Calculated properties

Calculations on the thorium bismuth telluride Th2BiTe (P4/mmm, #123) with r2SCAN+rVV10 yield a cell volume V of 117.4 Å³ and a number of formula units Z of 1.
With DFT (r2SCAN), we obtain for SrIn2As2 (P63/mmc) a cell volume of 285.2 Å³ and a number of formula units Z of 2.
Calculations on the magnesium rhodium nickel carbide MgRhNi2C (P4/mmm, #123) with PET-OMat-S (machine-learned potential) yield a volume of the conventional unit cell (5 atoms) of 59.23 Å³.
Calculations on SnSiO4 (P21, #4) with DFT (PBE) yield a volume of the unit cell of 437.6 Å³ and a number of formula units Z of 4.
Calculations on Mg2Hg2SSe3 (P3m1) with rVV10 yield a unit cell volume of 224.9 Å³ and a number of formula units Z of 1.
With DFT (r2SCAN), we obtain for Li7Sm2Os intermetallic (P4/mmm, #123) a unit cell volume (Z = 1) of 228.6 Å³ and a volume per atom of 22.86 Å³.
With DFT (PBEsol), we obtain for the barium aluminum gallium telluride Ba2AlGa3Te8 (P-42m, #111) a volume of the unit cell of 472.0 Å³ and a number of formula units Z of 1.
Calculations on HfZrTiNi3Sn3 (Cm, #8) with SevenNet-0 (machine-learned potential) yield a unit cell volume of 337.0 Å³, a number of atoms in the cell of 18 and a volume per atom of 18.72 Å³.
Calculations on Hg2Zn2SeTe3 (P3m1, #156) with PET-OMAD-S (machine-learned potential) yield a unit cell volume of 238.6 Å³ and a number of formula units Z of 1.
Calculations on the platinum palladium nickel silicide Pt2PdNiSi4 (Pm, #6) with PET-OMat-S (machine-learned potential) yield a unit cell volume of 115.8 Å³, a number of formula units Z of 1 and a volume per atom of 14.48 Å³.
With BEEF-vdW, we obtain for hcp Mg a unit cell volume (2 atoms) of 46.00 Å³.
Calculations on FeCoPt2 intermetallic (P4/mmm, #123) with PET-OMat-S (machine-learned potential) yield a unit cell volume of 54.84 Å³ and a number of formula units Z of 1.
With DFT (r2SCAN), we obtain for cinnabar-type HgTe a volume of the unit cell (6 atoms) of 196.6 Å³ and a volume per atom of 32.77 Å³.
With DFT (r2SCAN), we obtain for the rubidium chromium ruthenium oxide RbCr2RuO8 (C2/m, #12) a unit cell volume (Z = 2) of 379.4 Å³.
With revPBE, we obtain for TiTaC (P3m1) a unit cell volume of 41.12 Å³ and a number of formula units Z of 1.
With DFT (r2SCAN), we obtain for Ba3Pb(SO4)4 (Pm, #6) a cell volume V of 340.6 Å³ and a number of atoms in the cell of 24.
Calculations on the zinc gallium sulfide Zn5Ga2S8 (I-4m2, #119) with DFT (r2SCAN) yield a unit-cell volume (30 atoms) of 604.4 Å³ and a volume per atom of 20.15 Å³.
Calculations on Se2PtS6 (C2/m, #12) with r2SCAN+D3(BJ) yield a unit cell volume (Z = 2) of 374.1 Å³.
Calculations on Co3NiSi4 (R3) with MACE-MPA-0 (machine-learned potential) yield a unit cell volume (hexagonal axes) of 259.5 Å³ and a number of formula units Z of 3.
With PBEsol+U, we obtain for Cu2Se (P43212) a volume of the conventional unit cell (Z = 4) of 191.8 Å³.
With r2SCAN+rVV10, we obtain for Mg2PdIn2 intermetallic (I4/mmm, #139) a volume of the conventional unit cell (Z = 2) of 203.0 Å³.
Calculations on the vanadium niobium tantalum carbide V2NbTa2C5 (I4/mmm, #139) with PET-OMat-S (machine-learned potential) yield a conventional cell volume (Z = 2) of 210.7 Å³ and a volume per atom of 10.54 Å³.
With hybrid DFT (HSE06), we obtain for Fr3CsAt4 (Im-3m, #229) a conventional cell volume (16 atoms) of 879.3 Å³ and a volume per atom of 54.96 Å³.
Calculations on the yttrium scandium oxide Y3ScO (Pm-3m, #221) with OFR2 yield a unit cell volume of 112.9 Å³, a number of formula units Z of 1 and a volume per atom of 22.58 Å³.
With hybrid DFT (HSE06), we obtain for NbZnCu4 (F-43m) a unit cell volume (24 atoms) of 319.8 Å³.
Calculations on RhZr intermetallic (Pm-3m, #221) with AM05 yield a unit cell volume (Z = 1) of 34.33 Å³.
With BLYP, we obtain for the lanthanum boride LaB4 (P4/mbm, #127) a cell volume V (Z = 4) of 230.4 Å³.
Calculations on AuCuNiSn intermetallic (Ama2, #40) with PET-OMat-S (machine-learned potential) yield a conventional cell volume (16 atoms) of 246.8 Å³.
With HSEsol, we obtain for Cs20BiAs3S16F8 (P1) a volume of the conventional unit cell (Z = 1) of 1709 Å³.
Calculations on SrSbO3 (C2/m) with DFT-LDA yield a unit cell volume of 283.3 Å³ and a number of formula units Z of 4.
Calculations on Li2Sc2SiS6 (Cc) with DFT (r2SCAN) yield a volume of the unit cell (Z = 4) of 954.2 Å³ and a volume per atom of 21.69 Å³.
Calculations on La2Co4Ge3Sb (Amm2, #38) with DFT (r2SCAN) yield a unit cell volume (20 atoms) of 361.8 Å³.